Computed values

At the r2SCAN level, AlAs in P63mc (temperature: 300) shows a maximum directional lattice thermal conductivity at 300 K from the Boltzmann transport equation with r2SCAN of 81.78 W/m-K, an average lattice thermal conductivity κL at 300 K without isotope scattering (Boltzmann transport equation, r2SCAN) of 77.22 W/m-K, a 4-phonon to total scattering rate ratio for heat-carrying modes (phonon BTE, r2SCAN, 300 K) of 16.6 %, a phonon mean free path at which the normalized cumulative κL reaches 0.5 (BTE with r2SCAN, T = 300 K) of 374.6 nm, a κ_lat along the a axis at 300 K from the phonon Boltzmann equation in r2SCAN of 81.78 W/m-K and a b-axis lattice thermal conductivity at 300 K from the Boltzmann transport equation with r2SCAN of 81.78 W/m-K. In the lab, AlAs (sphalerite, F-43m) shows a thermal conductivity of 84 W/(m K) (300 K).
At the r2SCAN+rVV10 level, Ag2BaTe2 in P-3m1 (remark: elastically unstable) shows a density ρ of 6.57 g/cm^3.
According to r2SCAN, Al3C3Cr2Ti4 in C2/c has a N(EF) of 0.39 per eV per atom.
According to SevenNet-l3i5 (machine-learned potential), LaNaOTe in P4/nmm has a lowest optical phonon frequency at Γ (imaginary shown as negative) of 46.46 cm-1.